Simulation summary

AlGeTe3 (space group P-31m) was studied in HSE06, where its calculated electronic band gap equals 1.7 eV.

Within r2SCAN, Pd3Au3In intermetallic (space group R-3m, #166) is found to have an imaginary part of the interband dielectric function at 0.5 eV of 50, an imaginary part of the interband dielectric function at 0.75 eV of 61, an imaginary part of the interband dielectric function at 1 eV of 50, an imaginary part of the interband dielectric function at 1.25 eV of 30, an imaginary part of the interband dielectric function at 1.5 eV of 22 and an imaginary part of the interband dielectric function at 2 eV of 16.